First-principles data

HSE06 gives SrMgSe2 (R-3m) a volume of the unit cell (hexagonal axes, Z = 3) of 303.4 Å³.
HSE06 gives Ti2Os (P-3m1) a volume of the conventional unit cell (6 atoms) of 91.03 Å³.
r2SCAN+U gives orthorhombic FeAuO3 (Pnma) a unit cell volume of 231.2 Å³ and a number of atoms in the cell of 20.
GGA-PBEsol gives LaGa2 (P6/mmm) (remark: doubtful) a volume of the unit cell (Z = 1) of 69.83 Å³ and a volume per atom of 23.28 Å³.
r2SCAN+rVV10 predicts that Ba3AlSb3 (Cmce) has a cell volume V of 2156 Å³ and a number of formula units Z of 8.
r²SCAN gives hexagonal dilithium peroxide (P63/mmc) a volume of the unit cell (8 atoms) of 63.69 Å³.
r²SCAN gives scheelite-type potassium tetraoxotechnetate(VII) a volume of the conventional unit cell of 403.4 Å³ and a number of atoms in the cell of 24.
r2SCAN+D4 predicts that zinc-blende cadmium(II) telluride (F-43m) has a cell volume (8 atoms) of 278.5 Å³.
rev-vdW-DF2 predicts that BiSb5Se6Te3 (P3m1) has a volume of the conventional unit cell of 437.3 Å³ and a number of formula units Z of 1.
r²SCAN gives monoclinic Ca2YbNbO6 (Pc) a cell volume (20 atoms) of 259.2 Å³.
HSE06 predicts that rhombohedral Cu3TeS3Br (R3m) has a cell volume (hexagonal axes) of 507.1 Å³, a number of formula units Z of 3 and a volume per atom of 21.13 Å³.
PET-OMAD-S (machine-learned potential) gives monoclinic Sr2SnS3 (C2/c) a unit cell volume of 623.8 Å³ and a number of atoms in the cell of 24.